compound & symmetry & case & functional & remark & result \\
\hline
α-silver gallium oxide & - & (01$\bar{1}$2)-oriented surface, top layer O, then AgGa, from the bulk band edges & HSE06 hybrid DFT & - & surface electron affinity 4.29 eV \\
ZnSnAsSb & I2$_1$2$_1$2$_1$, no. 24 & - & r2SCAN meta-GGA & without LO-TO splitting & highest zone-center phonon 216 cm⁻¹ \\
tetragonal Ba$_4$As$_2$O (101)/orthorhombic Ba$_2$ZnAs$_2$ (010) junction & - & - & r2SCAN+rVV10 & - & work of separation 0.702 J/m²; shortest distance across 3.24 Å; interface dipole -0.484 eV \\
Cu2ZnSnTe3Se & Cm & - & r2SCAN+rVV10 & - & colour CIELAB (L*) 62; colour CIELAB (a*) -3; colour CIELAB (b*) -2; colour CIELAB (C*) 4 \\
CrPdPt$_4$ & Pmmm, no. 47 & - & r2SCAN meta-GGA & - & states at Fermi level with spin-orbit coupling 1.27 per eV per atom \\
1T-TaS$_2$ contact to 1L-GaSe & - & - & r2SCAN+rVV10 & - & unrelaxed work of separation 0.260 J/m²; spacing 3.34 Å; work function of the contact 5.19 eV; change of vacuum level on adding the sheet -0.103 eV \\
SnTa2Te4 & P21/c & - & r2SCAN+rVV10 & - & volume 28.0 Å³ per atom \\
Na$_2$LaIrO$_6$ & P2$_1$/c, no. 14 & - & r2SCAN meta-GGA & - & cohesive energy with spin-orbit coupling 4.72 eV/atom \\
Zr$_4$Co$_3$Ni & Pmm2, no. 25 & - & r2SCAN meta-GGA & - & volume 16.4 Å³ per atom \\
TaNbTe$_4$ & P1, no. 1 & - & r2SCAN+rVV10 & - & plasma frequency 2.17 eV; rms Fermi velocity 3.71 ×10⁵ m/s; resistivity times mean free path 41.4 ×10⁻¹⁶ Ω m²; lowest plasma frequency 1.29 eV; highest plasma frequency 3.20 eV; resistivity times mean free path along best axis 20.6 ×10⁻¹⁶ Ω m² \\
defect spinel Zn$_2$Ti$_3$O$_8$ & - & electrons & HSE06+SOC & - & Seebeck coefficient at 300 K (doping 1e+18 per cm³) -477 μV/K; Seebeck coefficient at 300 K (doping 1e+19 per cm³) -282 μV/K; Seebeck coefficient at 300 K (doping 1e+20 per cm³) -114 μV/K \\
Ni$_2$FeSbO$_6$ & R3, no. 146 & - & PBE0 & - & largest atomic moment 4.00 μB; magnetisation 0.56 T; lead of parallel spins over the best other order -36 meV per magnetic atom \\
triclinic UC₁₀O₂N₂H₁₀Cl₄ & P1̄, no. 2 & - & r2SCAN+SOC & - & valence spin splitting 0.00 meV; valence spin splitting coefficient α 0.00 eV Å; conduction spin splitting 0.00 meV; conduction spin splitting coefficient α 0.00 eV Å \\
La$_2$Cu$_2$O$_2$TeSe & P4mm, no. 99 & holes & HSE06+SOC & - & Seebeck coefficient at 600 K (doping 1e+18 per cm³) 558 μV/K; Seebeck coefficient at 600 K (doping 1e+19 per cm³) 362 μV/K; Seebeck coefficient at 600 K (doping 1e+20 per cm³) 187 μV/K; Seebeck coefficient at 600 K (doping 1e+21 per cm³) 78 μV/K \\
Ce6PaS12 & R-3 & - & r2SCAN+rVV10 & - & calculated whole band gap of the insulating spin 2.18 eV \\
Ca3Ga2N4 & C2/m & at 600 K & r2SCAN meta-GGA & - & cubic forces at classical thermal displacements percent of harmonic 24; four phonon percent of heat carrying phonons scattering 8; tunnelling percent of conductivity 10 \\
Mn$_5$ON$_4$ & Immm, no. 71 & - & r2SCAN meta-GGA & - & volume 9.5 Å³ per atom \\
Fr$_2$RbCmCl$_6$ & Fm$\bar{3}$m, no. 225 & - & r2SCAN+rVV10 & - & mean Bader charge (Fr) 0.91 e; mean Bader charge (Rb) 0.84 e; mean Bader charge (Cm) 2.04 e; mean Bader charge (Cl) -0.78 e \\
Zr$_2$TiPt$_9$ & P4/mmm, no. 123 & - & r2SCAN meta-GGA & - & reflectance (450 nm) 61 %; reflectance (550 nm) 60 %; reflectance (633 nm) 59 %; reflectance (650 nm) 59 % \\
Sr$_2$BiSb$_2$ & Immm, no. 71 & - & TM & - & density of states within about 0.2 eV of the Fermi level 0.404 states/eV per atom \\
YFeGe2O7 & C2/m & - & r2SCAN+U & - & largest spin moment within a sphere 4.01 μB \\
In$_2$SeS$_2$ & I4$_1$md, no. 109 & holes & HSE06+SOC & - & highest power factor over relaxation time (300 K) 7.1 ×10¹⁰ W/(m K² s); highest power factor over relaxation time (600 K) 12 ×10¹⁰ W/(m K² s); highest power factor over relaxation time (900 K) 13 ×10¹⁰ W/(m K² s) \\
Ge$_{19}$S$_{30}$Se$_{51}$ glass & - & - & r2SCAN with HSE06's shift & a learned potential made the glass & refractive index at 1550 nm 2.350 \\
YTa$_2$O$_5$N & Pna2$_1$, no. 33 & (101)-oriented surface & r2SCAN meta-GGA & - & surface energy 1.54 J/m² \\